Calculated properties

SevenNet-l3i5 (machine-learned potential) predicts that MgZn3TeS2Se (Amm2) has a unit-cell volume of 386.8 Å³ and a number of formula units Z of 2.
r²SCAN predicts that Ag2Zn3 (P-3m1) has a unit-cell volume of 86.22 Å³, a number of formula units Z of 1 and a volume per atom of 17.24 Å³.
HSE06 gives KInSi2O6 (C2/c) a unit-cell volume (40 atoms) of 495.8 Å³ and a volume per atom of 12.40 Å³.
MACE-MPA-0+D3(BJ) (machine-learned potential) predicts that TiZr2S3Se3 (P3m1) has a unit-cell volume (Z = 1) of 200.6 Å³ and a volume per atom of 22.29 Å³.
PBEsol predicts that LaPd2Al3 (P6/mmm) has a unit-cell volume of 109.3 Å³, a number of atoms in the cell of 6 and a volume per atom of 18.21 Å³.
PBEsol predicts that GaAl2As2Sb (Cm) has a unit-cell volume of 304.6 Å³, a number of formula units Z of 2 and a volume per atom of 25.39 Å³.
PBEsol gives Cs4AuH3 (Pmmm) a unit-cell volume (Z = 1) of 281.1 Å³.
r²SCAN predicts that Pb2HfO6 (Pbcn) has a unit-cell volume (Z = 4) of 475.2 Å³.
r²SCAN gives LuYCo2C2 (Pmmm) a unit-cell volume of 177.0 Å³ and a number of formula units Z of 2.
HSE06+D3 predicts that K2BaBi2 (R-3m) has a unit-cell volume (hexagonal axes, Z = 3) of 552.2 Å³.
MACE-MPA-0 (machine-learned potential) gives CaGa2P2O7 (R32) a unit-cell volume (hexagonal axes) of 553.7 Å³ and a number of formula units Z of 3.
r²SCAN gives Ag3F8 (P21/c) a unit-cell volume (22 atoms) of 299.9 Å³.
rVV10 predicts that ScSeCl (P63mc) has a unit-cell volume (6 atoms) of 150.9 Å³ and a volume per atom of 25.15 Å³.
PBEsol gives PbLaKSeTe2 (Cmcm) a unit-cell volume of 864.5 Å³ and a number of atoms in the cell of 24.
r2SCAN+rVV10 gives InPbTe (R-3m) a unit-cell volume (hexagonal axes, 18 atoms) of 676.2 Å³.
MACE-MPA-0 (machine-learned potential) predicts that RuCoSi4 (R-3m) has a unit-cell volume (hexagonal axes) of 505.7 Å³ and a number of formula units Z of 6.